B2PSb (space group R3m) was studied in r²SCAN, where its elastic-constant Debye temperature TD equals 646.3 K.

Within MS2, Y3ZrIr4 (space group P4/mmm) is found to have an electronic density of states near the Fermi level (within about 0.4 eV) of 0.460 states/eV per atom.

CaMn2O4 (space group Pbcm) was studied in HSEsol (remark: in its own antiferromagnetic order), where its magnetic moment per atom equals 0.00 μB/atom.

Li2CaMg4Al2N6 (space group P-1) was studied in r²SCAN, where its volume equals 11.3 Å^3/atom.

Within r²SCAN, LaNi4Cu (space group P-6m2) is found to have a La local moment of -0.06 μ_B.

Within r²SCAN, AcAu2In2 (space group I4/mmm) is found to have an Ac-site Vzz of 21.1 ×10²¹ V/m², an EFG asymmetry (Ac) of 0.00, an In-site Vzz of -6.95 ×10²¹ V/m², an EFG asymmetry (In) of 0.00, an In NQCC (absolute value) of 130 MHz and a highest nuclear quadrupole resonance frequency of indium of 21.6 MHz.

Al2BiSb (space group P-4m2) was studied in r²SCAN+rVV10, where its r2SCAN phonon thermal conductivity in the a direction at 300 K from Boltzmann transport theory equals 26.32 W/(m K), its lattice thermal conductivity along the b axis at 300 K (BTE, r2SCAN) equals 26.32 W/(m K), its c-axis lattice thermal conductivity at 300 K from the Boltzmann transport equation with r2SCAN equals 20.34 W/(m K), its phonon mean free path at which the normalized cumulative κL reaches 0.5 (BTE with r2SCAN, T = 300 K) equals 223.4 nm, its mean κ_lat at 300 K with no phonon–isotope scattering (r2SCAN phonon BTE) equals 24.49 W/(m K) and its four-phonon scattering rate of heat-carrying phonons normalized to their total rate at 300 K (Boltzmann equation, r2SCAN functional) equals 17.0 %.

YPu2 (space group P6/mmm) was studied in r²SCAN, where its density of states at the Fermi level equals 1.28 per eV per atom.